Crystal & Space group & Case & Functional & Remark & Result \\
\hline
Ca5Sn2P6 & Pbam & - & r²SCAN & - & cell volume per atom 24 A^3/atom \\
BaIr2Si2 & Fddd & - & HSE06 & - & computed energy gap 0.0 eV \\
Ba6Y2Ti4O17 & P63/mmc & - & r²SCAN & - & energy above the hull (EAH) 0.0 meV per atom; E_coh per atom 6.46 eV/atom; crystallographic density Dx 5.37 g/cc \\
SrNi2As2O8 & R-3 & neutral O monovacancy (4-fold site), 52-atom supercell & r²SCAN+rVV10 & - & total spin moment per cell 16 μ_B; largest local spin magnetic moment μ_spin 1.691 μ_B \\
WCr3 & Fm-3m & - & r²SCAN & - & B0 174 GPa \\
ZrNi2Si2 & I4/mmm & +2.4% biaxial strain in the (001) plane, other dimensions held & HSE06 & - & lowest optical-branch frequency at the BZ center (negative for an imaginary mode) 153.5 cm-1 \\
Y2ScRu2 & Immm & - & r²SCAN & - & ρλ product along the least favorable axis 20.0 ×10⁻¹⁶ Ω m² \\
hexagonal GdInO3 (10-10)/orthorhombic KAs (001) & - & - & r²SCAN+rVV10 with HSE06 band edges & 4f levels left out & valence band offset Ev(GdInO3) − Ev(KAs) -2.42 eV; conduction band offset Ec(GdInO3) − Ec(KAs) -0.23 eV \\
anhydrite (CaSO4) & - & ε = +1.6% along [100], all other strain components zero & HSE06 & - & computed energy gap 8.0 eV \\
stannite Cu2ZnSnSe4 (112) & - & - & r²SCAN & - & E_surf 0.4 J m-2 \\
Pt2Au & I4/mmm & - & r²SCAN & - & n(Pt 5d) per atom summed over filled states 9.0; occupied Pt 5d band centre relative to EF -2.96 eV; n(Au 5d) per atom summed over filled states 9.7; occupied Au 5d band centre relative to EF -4.23 eV \\
MgRh3Zn2O8 & R-3m & neutral O monovacancy (next to 1 Mg, 2 Rh and 1 Zn), 28 atoms per supercell, pure elements as reference & r²SCAN & - & ΔEf 3.9 eV \\
stannite-type Cu2FeGeS4 & - & - & r²SCAN & - & u_rms of S along c at 298 K 0.091 Å; 298 K rms displacement ⟨u_⊥c²⟩^(1/2) of sulfur atoms 0.093 Å \\
C20H4F10O6 & P21/c & C monovacancy, 4e site, x = 0.33, y = 0.7, z = 0.42, in the growth limit that most favours the defect & r²SCAN+rVV10 with HSE06 band edges & - & E_form (EF at midgap) -0.05 eV \\
tetragonal SrCuO2 & - & P = 2 GPa & r²SCAN & - & average DOS within approximately ±0.2 eV of the Fermi level 0.172 states/eV per atom; average Fermi velocity 6.945 10⁵ m/s \\
AgIr2Cu & P4/mmm & - & HSE06 & - & computed energy gap 0.0 eV \\
YFe4B & P6/mmm & - & r²SCAN & - & saturation magnetisation μ_0M_s 1.24 T; spin polarization at the Fermi level -6 % \\
Fe5Ga3 & Cmmm & - & PBEsol+DMFT & - & computed energy gap 0.0 eV \\
Pt on InAlAs2(001) & - & - & r²SCAN & - & interface energy -1.51 J m-2 \\
Na4AgF5 & Immm & - & r²SCAN & - & energy above the hull (EAH) 15 meV per atom; E_coh per atom 3.74 eV/atom; crystallographic density Dx 3.83 g/cc \\
Pb3Bi2F12 & P1 & - & r²SCAN & - & computed spin-orbit-corrected direct band-gap energy 4.19 eV \\
SiP2Se6 & R3 & - & r²SCAN+rVV10 and r²SCAN & - & elastic constant C15 1.9 GPa \\
NaSbSe2 & R-3m & - & PET-OMat-S (machine-learned potential) & - & cell volume per atom 26 A^3/atom \\
Cs4CuAgAs2 & C2/m & - & r²SCAN+rVV10 & - & energy above the hull (EAH) 2 meV per atom; E_coh per atom 2.54 eV/atom; crystallographic density Dx 5.11 g/cc \\
GaSF & Pmn21 & - & r²SCAN+rVV10 & - & effective mass of electrons along the crystallographic a axis 0.26 m0; effective mass of electrons along the crystallographic c axis 0.48 m0; electron effective mass along the b axis 0.68 m0 \\
CrO & P42/mmc & - & GGA-PBEsol & - & a 2.824 Å; lattice constant c 5.434 Å; crystallographic density Dx 5.210 g/cc; mean nearest-neighbour distance 1.959 Å; distance from oxygen to the closest atom in its first coordination shell 1.959 Å; maximum first-shell O–neighbour separation r_max 1.959 Å \\
Li2BeGeO4 & I-4 & - & r²SCAN shifted to the HSE06 gap & - & refractive index extrapolated to infinite wavelength 1.68; ε_inf 2.83; n(589 nm) 1.70; birefringence in the long-wavelength limit 0.017; optical birefringence at 589 nm 0.018; Abbe number 62 \\
Sb2S3 & C2/m & - & r²SCAN+rVV10 and r²SCAN & - & Fröhlich coupling constant α for electrons 1.19; electron polaron binding energy 30 meV; electron effective mass including polaronic renormalisation 0.36 m0; hole Fröhlich coupling constant 2.44; E_bind of the hole polaron 61 meV; hole-polaron mass m_pol 2.0 m0 \\
HgScF5 & Immm & - & r²SCAN+rVV10 & - & energy above the hull (EAH) 65 meV per atom; E_coh per atom 4.43 eV/atom; crystallographic density Dx 5.04 g/cc; formation enthalpy with spin-orbit coupling -3.084 eV/atom \\
PtIr2Te6 & C2/m & - & r²SCAN+rVV10 & metallic, and in good metals electrons carry most of the heat & K/G 2.39; longitudinal speed of sound 3.75 km/s; transverse wave speed cT 1.94 km/s; mean sound speed 2.17 km/s; ΘD 223 K; minimum lattice contribution to the thermal conductivity 0.50 W m⁻¹ K⁻¹ \\
V-terminated SrVO3 (001) (cubic perovskite type) covered by Au (111) & - & - & r²SCAN+rVV10 & - & ideal work of separation 0.95 J m-2; min(W_sep, 2γ_metal) 0.95 J m-2; equilibrium contact angle 103 degrees; interface spacing 2.68 Å \\
Bi2Sc4O9 & P1 & - & r²SCANh & without LO-TO splitting & highest-frequency Γ mode without LO–TO splitting 695 cm-1 \\